DFT results

MgCuAl2 (space group Cmcm) (compare: elements) was studied in PBE, where its Eg (PBE) equals 0.00 eV.